Simulation summary

formula  space group  theory  theoretical VBM–CBM gap [eV]
CaPu4O12  C2/m, #12  HSE06 hybrid DFT  2.1
YCrO4  I41/a  HSE06 hybrid DFT  2.2
Sc3BiSe4TeS  Cm, #8  DFT-LDA  1.1
americium dioxide  Fm-3m, #225  HSE06 hybrid DFT  0.7